{"compound": "Cu2CdO4", "space_group": "I41/amd", "method": "r2SCAN", "maximum phonon frequency [cm⁻¹]": 705, "highest longitudinal-optic mode frequency at the Brillouin zone centre [cm⁻¹]": 698}
{"compound": "VAl2MgO6", "space_group": "P1", "method": "r2SCAN+U", "maximum phonon frequency [cm⁻¹]": 837, "highest longitudinal-optic mode frequency at the Brillouin zone centre [cm⁻¹]": 837, "mean vibrational frequency [cm⁻¹]": 448, "Debye temperature θD from the average phonon frequency [K]": 859, "largest phonon DOS gap [cm⁻¹]": 0, "ZPE [meV per atom]": 83.3}
{"compound": "CuCo2P2O8", "space_group": "P-1", "method": "r2SCAN+U", "maximum phonon frequency [cm⁻¹]": 1163, "highest longitudinal-optic mode frequency at the Brillouin zone centre [cm⁻¹]": 1149, "mean vibrational frequency [cm⁻¹]": 467, "Debye temperature θD from the average phonon frequency [K]": 896, "largest phonon DOS gap [cm⁻¹]": 277, "ZPE [meV per atom]": 86.8}
{"compound": "PtAg2F8", "space_group": "C2/m", "method": "r2SCAN", "remark": "has imaginary modes; may be too low, without LO-TO splitting", "maximum phonon frequency [cm⁻¹]": 592}
{"compound": "La2OSe2", "space_group": "P21/c", "method": "r2SCAN", "maximum phonon frequency [cm⁻¹]": 415, "mean vibrational frequency [cm⁻¹]": 162, "Debye temperature θD from the average phonon frequency [K]": 311, "largest phonon DOS gap [cm⁻¹]": 63, "ZPE [meV per atom]": 30.1, "heat capacity per unit mass at constant volume and 298 K [J/(g K)]": 0.259}
{"compound": "Al23V4", "space_group": "P63/mmc", "method": "r2SCAN", "maximum phonon frequency [cm⁻¹]": 427, "mean vibrational frequency [cm⁻¹]": 251, "Debye temperature θD from the average phonon frequency [K]": 481, "largest phonon DOS gap [cm⁻¹]": 11, "ZPE [meV per atom]": 46.6, "heat capacity per unit mass at constant volume and 298 K [J/(g K)]": 0.718}
{"compound": "RuSrBa2O6", "space_group": "I4/m", "method": "r2SCAN", "remark": "may be too low, without LO-TO splitting", "maximum phonon frequency [cm⁻¹]": 737}
{"compound": "zinc titanium nitride", "space_group": "Pna21", "method": "r2SCAN", "maximum phonon frequency [cm⁻¹]": 821, "highest longitudinal-optic mode frequency at the Brillouin zone centre [cm⁻¹]": 821, "mean vibrational frequency [cm⁻¹]": 389, "Debye temperature θD from the average phonon frequency [K]": 746, "largest phonon DOS gap [cm⁻¹]": 63, "ZPE [meV per atom]": 72.3}
{"compound": "NdNaSe2", "space_group": "R-3m", "method": "r2SCAN+rVV10", "maximum phonon frequency [cm⁻¹]": 218, "highest longitudinal-optic mode frequency at the Brillouin zone centre [cm⁻¹]": 218, "mean vibrational frequency [cm⁻¹]": 127, "Debye temperature θD from the average phonon frequency [K]": 244, "largest phonon DOS gap [cm⁻¹]": 0, "ZPE [meV per atom]": 23.7}
{"compound": "GaBa3N3", "space_group": "P63/m", "method": "r2SCAN", "maximum phonon frequency [cm⁻¹]": 586, "highest longitudinal-optic mode frequency at the Brillouin zone centre [cm⁻¹]": 583, "mean vibrational frequency [cm⁻¹]": 221, "Debye temperature θD from the average phonon frequency [K]": 424, "largest phonon DOS gap [cm⁻¹]": 95, "ZPE [meV per atom]": 41.1}
{"compound": "InBiCa2O6", "space_group": "P21/c", "method": "r2SCAN", "maximum phonon frequency [cm⁻¹]": 654, "highest longitudinal-optic mode frequency at the Brillouin zone centre [cm⁻¹]": 654, "mean vibrational frequency [cm⁻¹]": 306, "Debye temperature θD from the average phonon frequency [K]": 587, "largest phonon DOS gap [cm⁻¹]": 23, "ZPE [meV per atom]": 56.9}
{"compound": "CuAg2YF8", "space_group": "P-1", "method": "r2SCAN", "remark": "has imaginary modes; may be too low, without LO-TO splitting", "maximum phonon frequency [cm⁻¹]": 537}
{"compound": "InCu2Y2", "space_group": "P4/mbm", "method": "r2SCAN", "maximum phonon frequency [cm⁻¹]": 196, "mean vibrational frequency [cm⁻¹]": 121, "Debye temperature θD from the average phonon frequency [K]": 231, "largest phonon DOS gap [cm⁻¹]": 0, "ZPE [meV per atom]": 22.4, "heat capacity per unit mass at constant volume and 298 K [J/(g K)]": 0.288}
{"compound": "MgAuF5", "space_group": "P-1", "method": "r2SCAN", "maximum phonon frequency [cm⁻¹]": 673, "highest longitudinal-optic mode frequency at the Brillouin zone centre [cm⁻¹]": 673, "mean vibrational frequency [cm⁻¹]": 294, "Debye temperature θD from the average phonon frequency [K]": 565, "largest phonon DOS gap [cm⁻¹]": 21, "ZPE [meV per atom]": 54.7}
{"compound": "ordered BaTe0.5S0.5", "space_group": "R-3m", "method": "r2SCAN+rVV10", "maximum phonon frequency [cm⁻¹]": 223, "highest longitudinal-optic mode frequency at the Brillouin zone centre [cm⁻¹]": 223, "mean vibrational frequency [cm⁻¹]": 105, "Debye temperature θD from the average phonon frequency [K]": 202, "largest phonon DOS gap [cm⁻¹]": 0, "ZPE [meV per atom]": 19.6}
{"compound": "SmSF", "space_group": "P4/nmm", "method": "r2SCAN", "maximum phonon frequency [cm⁻¹]": 421, "highest longitudinal-optic mode frequency at the Brillouin zone centre [cm⁻¹]": 416, "mean vibrational frequency [cm⁻¹]": 215, "Debye temperature θD from the average phonon frequency [K]": 413, "largest phonon DOS gap [cm⁻¹]": 12, "ZPE [meV per atom]": 40.1}
{"compound": "BiLaO4", "space_group": "P21/c", "method": "r2SCAN", "maximum phonon frequency [cm⁻¹]": 653, "highest longitudinal-optic mode frequency at the Brillouin zone centre [cm⁻¹]": 653, "mean vibrational frequency [cm⁻¹]": 298, "Debye temperature θD from the average phonon frequency [K]": 572, "largest phonon DOS gap [cm⁻¹]": 6, "ZPE [meV per atom]": 55.4}
{"compound": "γ-SnF2", "space_group": "P41212", "method": "r2SCAN", "maximum phonon frequency [cm⁻¹]": 507, "highest longitudinal-optic mode frequency at the Brillouin zone centre [cm⁻¹]": 507}
{"compound": "In3BiS6", "space_group": "P21/m", "method": "r2SCAN+rVV10", "maximum phonon frequency [cm⁻¹]": 353, "highest longitudinal-optic mode frequency at the Brillouin zone centre [cm⁻¹]": 353, "mean vibrational frequency [cm⁻¹]": 180, "Debye temperature θD from the average phonon frequency [K]": 345, "largest phonon DOS gap [cm⁻¹]": 24, "ZPE [meV per atom]": 33.4}
{"compound": "β-hafnium nitride iodide", "method": "r2SCAN+rVV10", "maximum phonon frequency [cm⁻¹]": 673, "highest longitudinal-optic mode frequency at the Brillouin zone centre [cm⁻¹]": 664, "mean vibrational frequency [cm⁻¹]": 263, "Debye temperature θD from the average phonon frequency [K]": 504, "largest phonon DOS gap [cm⁻¹]": 154, "ZPE [meV per atom]": 48.9}
{"compound": "BaAg2VSeS3", "space_group": "P1", "method": "r2SCAN", "remark": "may be too low, without LO-TO splitting", "maximum phonon frequency [cm⁻¹]": 451}
{"compound": "alpha-yttrium disilicate", "method": "r2SCAN", "maximum phonon frequency [cm⁻¹]": 1082, "highest longitudinal-optic mode frequency at the Brillouin zone centre [cm⁻¹]": 1082, "mean vibrational frequency [cm⁻¹]": 454, "Debye temperature θD from the average phonon frequency [K]": 870, "largest phonon DOS gap [cm⁻¹]": 92, "ZPE [meV per atom]": 84.4}
{"compound": "ScYCF2", "space_group": "P3m1", "method": "r2SCAN", "maximum phonon frequency [cm⁻¹]": 629, "highest longitudinal-optic mode frequency at the Brillouin zone centre [cm⁻¹]": 628, "mean vibrational frequency [cm⁻¹]": 292, "Debye temperature θD from the average phonon frequency [K]": 561, "largest phonon DOS gap [cm⁻¹]": 0, "ZPE [meV per atom]": 54.3}
{"compound": "Be2CaN2", "space_group": "I4/mcm", "method": "r2SCAN", "maximum phonon frequency [cm⁻¹]": 1180, "highest longitudinal-optic mode frequency at the Brillouin zone centre [cm⁻¹]": 1152, "mean vibrational frequency [cm⁻¹]": 532, "Debye temperature θD from the average phonon frequency [K]": 1021, "largest phonon DOS gap [cm⁻¹]": 0, "ZPE [meV per atom]": 99.0}
{"compound": "La4N2S3", "space_group": "Pnnm", "method": "r2SCAN", "maximum phonon frequency [cm⁻¹]": 537, "highest longitudinal-optic mode frequency at the Brillouin zone centre [cm⁻¹]": 535, "mean vibrational frequency [cm⁻¹]": 210, "Debye temperature θD from the average phonon frequency [K]": 404, "largest phonon DOS gap [cm⁻¹]": 0, "ZPE [meV per atom]": 39.1}
{"compound": "TiZnCu2S4", "space_group": "I-42m", "method": "r2SCAN", "maximum phonon frequency [cm⁻¹]": 440, "highest longitudinal-optic mode frequency at the Brillouin zone centre [cm⁻¹]": 440, "mean vibrational frequency [cm⁻¹]": 212, "Debye temperature θD from the average phonon frequency [K]": 406, "largest phonon DOS gap [cm⁻¹]": 73, "ZPE [meV per atom]": 39.4}
{"compound": "ordered BaSe0.75S0.25", "space_group": "R-3m", "method": "r2SCAN+rVV10", "maximum phonon frequency [cm⁻¹]": 234, "highest longitudinal-optic mode frequency at the Brillouin zone centre [cm⁻¹]": 234, "mean vibrational frequency [cm⁻¹]": 107, "Debye temperature θD from the average phonon frequency [K]": 205, "largest phonon DOS gap [cm⁻¹]": 0, "ZPE [meV per atom]": 19.9}
{"compound": "C2H6KN4O4P", "space_group": "Fdd2", "method": "r2SCAN+rVV10", "maximum phonon frequency [cm⁻¹]": 3573, "highest longitudinal-optic mode frequency at the Brillouin zone centre [cm⁻¹]": 3573, "mean vibrational frequency [cm⁻¹]": 992, "Debye temperature θD from the average phonon frequency [K]": 1902, "largest phonon DOS gap [cm⁻¹]": 1538, "ZPE [meV per atom]": 184.4}
{"compound": "MgTa2O6", "space_group": "P42/mnm", "method": "r2SCAN", "maximum phonon frequency [cm⁻¹]": 891, "mean vibrational frequency [cm⁻¹]": 380, "Debye temperature θD from the average phonon frequency [K]": 729, "largest phonon DOS gap [cm⁻¹]": 34, "ZPE [meV per atom]": 70.7, "heat capacity per unit mass at constant volume and 298 K [J/(g K)]": 0.346}
{"compound": "TiMnLa2O6", "space_group": "P21/c", "method": "r2SCAN+U", "maximum phonon frequency [cm⁻¹]": 673, "mean vibrational frequency [cm⁻¹]": 302, "Debye temperature θD from the average phonon frequency [K]": 580, "largest phonon DOS gap [cm⁻¹]": 43, "ZPE [meV per atom]": 56.2, "heat capacity per unit mass at constant volume and 298 K [J/(g K)]": 0.428}
{"compound": "Ca2Ti7O16", "space_group": "R-3", "method": "r2SCAN", "maximum phonon frequency [cm⁻¹]": 816, "mean vibrational frequency [cm⁻¹]": 388, "Debye temperature θD from the average phonon frequency [K]": 744, "largest phonon DOS gap [cm⁻¹]": 16, "ZPE [meV per atom]": 72.2, "heat capacity per unit mass at constant volume and 298 K [J/(g K)]": 0.687}
{"compound": "Ni7Si", "space_group": "Fm-3m", "method": "r2SCAN", "maximum phonon frequency [cm⁻¹]": 335, "mean vibrational frequency [cm⁻¹]": 221, "Debye temperature θD from the average phonon frequency [K]": 423, "largest phonon DOS gap [cm⁻¹]": 0, "ZPE [meV per atom]": 41.0, "heat capacity per unit mass at constant volume and 298 K [J/(g K)]": 0.411}